r²SCAN predicts that CaPt4In6 in I-42m, tetragonal has a unit cell volume (Z = 2) of 488.6 Å³.
PBE+D3(BJ) predicts that CrI2 in P21 has a unit cell volume of 188.5 Å³, a number of formula units Z of 2 and a volume per atom of 31.41 Å³.
PBE predicts that Mn4NiPt3 in P4/mmm has a unit cell volume of 111.5 Å³ and a number of formula units Z of 1.
PBEsol gives SrCaBa2Zr4O12 in I4/mmm, tetragonal a unit cell volume of 573.2 Å³ and a number of formula units Z of 2.
rev-vdW-DF2 gives stannous telluride (SnTe) in P3m1, trigonal a unit cell volume of 70.70 Å³ and a number of atoms in the cell of 2.
PBEsol predicts that BaTeO3 in P21/m has a unit cell volume (10 atoms) of 181.3 Å³.
PBEsol gives WCu3 in P6_3/mmc, hexagonal a unit cell volume of 99.68 Å³, a number of formula units Z of 2 and a volume per atom of 12.46 Å³.
r2SCAN+rVV10 gives SnSbTe3 in R3m, rhombohedral a unit cell volume (hexagonal axes, 15 atoms) of 481.5 Å³.
SCAN predicts that Mg6Ir2Rh in P-3m1, trigonal has a unit cell volume (Z = 1) of 143.7 Å³ and a volume per atom of 15.97 Å³.
r2SCAN+rVV10 predicts that UZr2O6 in Pmmn, orthorhombic has a unit cell volume of 215.3 Å³ and a number of atoms in the cell of 18.
r²SCAN predicts that Ni6CuGa3 in P2_1/m, monoclinic has a unit cell volume (Z = 2) of 227.2 Å³.
r²SCAN gives MgTaRh2 in I4/mmm, tetragonal a unit cell volume of 121.6 Å³ and a number of formula units Z of 2.
r²SCAN predicts that MgY3Ga2 in P4/mmm, tetragonal has a unit cell volume of 144.9 Å³ and a number of formula units Z of 1.
r2SCAN-L predicts that B2 nickel monoaluminide has a unit cell volume (2 atoms) of 23.64 Å³ and a volume per atom of 11.82 Å³.
r²SCAN gives Ca2MgPAs in Cmc21 a unit cell volume (20 atoms) of 491.1 Å³ and a volume per atom of 24.55 Å³.
SevenNet-0 (machine-learned potential) predicts that MgGa5 in P-62m has a unit cell volume of 114.4 Å³ and a number of atoms in the cell of 6.